* Ca2Cu2Sn (Immm): r2SCAN occupation n_3d per Cu atom 9.8, centre of gravity of the occupied Cu 3d states with respect to the Fermi energy -3.20 eV, occupation n_5s per Sn atom 1.6, centre of gravity of the occupied Sn 5s states with respect to the Fermi energy -7.68 eV, occupation n_5p per Sn atom 4.1, centre of gravity of the occupied Sn 5p states with respect to the Fermi energy -2.45 eV
* C16H13Cl (P-1, No. 2): r2SCAN+rVV10 occupation n_2p per C atom 3.1, occupation n_1s per H atom 0.7, H 1s-band center vs. VBM (occupied states) -5.92 eV, occupation n_3p per Cl atom 5.1, Cl 3p-band center vs. VBM (occupied states) -3.44 eV